Formula	Space group	Theory	Remark	Result
ordered Hg₀.₅Zn₀.₅Se	R3m, rhombohedral	DFT-PBE	-	volume of the conventional unit cell (hexagonal axes) 323.8 Å³; number of atoms in the cell 12; volume per atom 26.99 Å³
rock-salt NbC	Fm-3m	optB86b-vdW	-	unit cell volume 89.40 Å³; number of formula units Z 4
CdHgSbBr	Pmma, orthorhombic	r2SCAN+rVV10	-	cell volume (Z = 4) 546.7 Å³
Al₈MoTaTi₂	Pm, monoclinic	DFT-PBEsol	-	conventional cell volume (12 atoms) 185.5 Å³
α-Fe2O3	R-3c	DFT (LDA)	-	volume of the unit cell (hexagonal axes) 244.8 Å³; number of formula units Z 6
SnCdAg₂SeS₃	Cm, monoclinic	DFT-r2SCAN	-	unit cell volume 405.4 Å³; number of formula units Z 2; volume per atom 25.34 Å³
CdI2-type stannic selenide	-	DFT (LDA)	-	unit cell volume 75.71 Å³; number of atoms in the cell 3; volume per atom 25.24 Å³
Ag2SeP	R-3m	PET-OMat-S (machine-learned potential)	-	unit cell volume (hexagonal axes) 231.8 Å³; number of formula units Z 3
Nb₂BiAgO₆	Pmm2, orthorhombic	DFT-PBE	doubtful: it relaxed to a cell whose proportions differ from the given one's by over 8%	cell volume (Z = 1) 137.1 Å³
Ta₂VN₃	R32, rhombohedral	MS-PBEl	-	cell volume V (hexagonal axes) 182.1 Å³; number of formula units Z 3
CsPd2P4	I4/mmm	DFT-r2SCAN	-	cell volume V 288.1 Å³; number of atoms in the cell 14; volume per atom 20.58 Å³
H8N2ClF	F-43m	DFT-PBEsol	-	unit cell volume (48 atoms) 360.2 Å³; volume per atom 7.504 Å³